First-principles data

Crystal & Space group & Case & Functional & Result & experiment \\
\hline
AgGaSiTe4 & I-4 & - & DFT-HSE06 & calculated smallest valence-to-conduction band separation at the same k-point 0.90 eV & - \\
ordered Zr$_{0.5}$Hf$_{0.5}$N & R$\bar{3}$m, No. 166 & on the lattice of ZrTiN2 & PET-OMAD-S (machine-learned potential) & K$_{0}$ 383 GPa & - \\
GaMoF$_{6}$ & R$\bar{3}$, No. 148 & - & r2SCAN+U & V/N 12.7 Å3/atom & - \\
Li$_{9}$Hg & R$\bar{3}$m, No. 166 & - & DFT-r2SCAN & V/N 19.2 Å3/atom & - \\
CsN$_{2}$ & I4/mmm, No. 139 & - & revPBE & near-Fermi-level density of states (DOS, window half-width ≈ 0.2 eV) 0.873 states/eV per atom; average band velocity magnitude at E$_{F}$ 2.907 10⁵ m/s; polarization-averaged intraband plasma energy 2.968 eV; Drude ħω_p (ab-plane component) 2.525 eV; Drude plasma energy ħω_p along the c axis 3.697 eV; ρ × λ (directional average) 18.83 10⁻¹⁶ Ω m² & - \\
Zn2P2S6 & C2/m & - & r2SCAN+D4 & crystallographic density D$_{x}$ 3.22 g cm⁻³; formation energy with respect to competing phases 0 meV per atom & density 3.18 g/cm³ (monoclinic) \\
BaSn$_{2}$I$_{6}$ & R$\bar{3}$m, No. 166 & - & r2SCAN+rVV10 & V/N 44.0 Å3/atom & - \\
CoNiSb$_{2}$ & P$\bar{3}$m1, No. 164 & double counting: fixed, kelvin: 600 & PBEsol+DMFT at 600 K with a fixed double counting, paramagnetic & band gap of the paramagnetic state from DMFT 0.0 eV; DMFT quasiparticle mass enhancement m*/m$_{b}$ 1.3; linear specific-heat coefficient γ (DMFT, per f.u.) 6.7 mJ/(mol K²); largest long-time local moment (z component, paramagnetic DMFT) 0.1 μ_B; largest single-axis instantaneous local moment from dynamical mean-field theory 1.34 μ_B & - \\